Computed values

Task: estimate the r²SCAN result for La5In2 (space group C2/c).
Answer: cell volume per atom 33.5 Å³ per atom

Task: estimate the r²SCAN result for Ta2Cu (space group I4/mcm).
Answer: Ta 5d PDOS at EF (states/eV/Ta atom) 0.70 and Cu 3d PDOS at EF (states/eV/Cu atom) 0.15

Task: estimate the r²SCAN result for Sr2PdPt3Zn4 (space group P-4m2, no. 115).
Answer: N(EF) 0.31 per eV per atom

Task: estimate the r2SCAN+SOC result for Ag5(PO4)F2 (space group Amm2, no. 38) (remark: The undoped crystal's own electrons and holes change the coefficient by 10 μV/K or more up to 10¹⁸ per cm³ at 300 K, up to 10¹⁹ at 600 K and up to 10²⁰ at 900 K, and the second set's often at heavier doping and lower temperature too. Those values, of which some even have their sign reversed, hang on the gap, and on giving electrons and holes the same relaxation time. r2SCAN usually makes a gap too narrow. HSE06 gives these bands a gap of 1.47 eV).
Answer: 300 K thermoelectric power (TEP) without doping -334 μV/K, 600 K thermoelectric power (TEP) without doping -175 μV/K and 900 K thermoelectric power (TEP) without doping -135 μV/K

Q: What does HSE06 give for a randomly substituted solid solution of Mg2Ge0.971C0.029 (space group Fm-3m, no. 225)?
A: The bandgap calculated with spin–orbit coupling (SOC) is 0.46 eV, the smallest direct gap among the calculated k-points is 1.70 eV and the calculated band gap bowing parameter is 0.69 eV.

Q: What does r2SCAN+D3(BJ) give for a neutral native H interstitial in KHBr2 (space group P63/mmc, no. 194) (32-atom cell, from the pure elements) (remark: doubtful: it includes the strain energy of another functional's geometry)?
A: The formation enthalpy is 1.15 eV.

Task: estimate the r2SCAN and r2SCAN+rVV10 result for Ge2P2S6 (space group Pc, no. 7).
Answer: static εr 13.4

Task: estimate the r2SCAN shifted to the HSE06 gap+SOC result for Ca2MgBi2 (space group Cmc21, no. 36).
Answer: calculated E_onset − Eg 0.59 eV, direct optical absorption onset E_onset at 10 μm⁻¹ 1.77 eV, linear absorption coefficient (direct transitions, 589 nm) 22 per μm and ideal solar cell efficiency η (thickness L = 0.5 μm, direct absorption) 2.7 %

Q: What does TASK give for HfOS (space group I4/m)?
A: The calculated band gap Eg is 2.83 eV.

Q: What does PET-OMat-S (machine-learned potential) give for Be2Ge2PBiAs2 (space group C2, no. 5)?
A: The shear sound speed (polycrystalline) is 2.852 km s⁻¹ and the Debye characteristic temperature from elastic data is 337.8 K.

Task: estimate the r²SCAN result for KLi2CuF8 (space group P-1).
Answer: effective mass of holes in the [1−11] direction 21 m0

Task: estimate the SevenNet-0 (machine-learned potential) result for Na2AuCuSe2 (space group C2/m, no. 12).
Answer: enthalpy of formation -0.59 eV/atom

Task: estimate the r²SCAN result for Cu5Si (space group P-62m, no. 189).
Answer: interband imaginary permittivity ε″ at 3 eV 10 and interband imaginary permittivity ε″ at 5 eV 6.8

Q: What does optB88-vdW give for HgIn2PbBr4 (space group C2/m, no. 12)?
A: The cell volume per atom is 34.3 Å³ per atom.

Task: estimate the r²SCAN result for SrGa2P2 (space group P63/mmc, no. 194) (at 300 K).
Answer: 100 × F_cubic/F_harmonic at classical thermal displacements 17, four-phonon scattering as a percentage of all scattering of heat-carrying phonons 7 and tunnelling contribution as a percentage of thermal conductivity 1

Q: What does bond-order (force field) give for CdZn4Te5 (space group P3m1, no. 156)?
A: The lowest ω_opt(Γ) (< 0 if imaginary) is 17.34 1/cm.

Q: What does r²SCAN give for Ni5SiAs (space group P4/mmm) (-1% uniaxial strain along [001])?
A: The lowest ω_opt(Γ) (< 0 if imaginary) is 149.3 1/cm.

Q: What does r²SCAN give for CoSi4 (space group P3121, no. 152)?
A: The elastic shear modulus is 80.6 GPa, the modulus of elasticity in tension is 201 GPa, the Poisson ratio (ν) is 0.25, the mass density is 4.17 g/cc, the modulus of hydrostatic compression is 133 GPa and the AU is 0.16.

Task: estimate the r2SCAN+rVV10 result for RbZnRuBr6 (space group P312, no. 149).
Answer: calculated smallest direct band-gap energy Eg,dir 0.47 eV

Q: What does r²SCAN give for CaInSn (space group P63/mmc, no. 194)?
A: The mean net atomic charge of Ca from Bader analysis is 1.37 e, the mean net atomic charge of In from Bader analysis is -0.41 e and the mean net atomic charge of Sn from Bader analysis is -0.97 e.

Q: What does r²SCAN give for AlHfO2(BO3) (space group P-1, no. 2)?
A: The enthalpy of formation is -3.21 eV/atom.

Task: estimate the r2SCAN+rVV10 result for trigonal HfTe2(0001) grown on fcc Cu(100), lattice match 3.
Answer: work of separation W_sep 1.03 J/m2, shortest nearest-neighbour distance across the interface 2.54 Å and contact potential 0.230 eV

Q: What does r²SCAN give for InNb6S8 (space group P-3, no. 147)?
A: The reflectance dip wavelength is 620 nm and the reflectance at the dip is 43 %.

Task: estimate the r²SCAN result for Ca3CuIn3Sn2 (space group P-62m, no. 189).
Answer: 400–700 nm absorption cross section per volume of a sphere in water in the small-particle limit 14 μm²/μm³ and 700–1350 nm absorption cross section per volume of a sphere in water in the small-particle limit 4.0 μm²/μm³